Computed values

r2SCAN meta-GGA predicts that CsLiCdF6 (space group P312) has an enthalpy of formation of -2.07 eV/atom.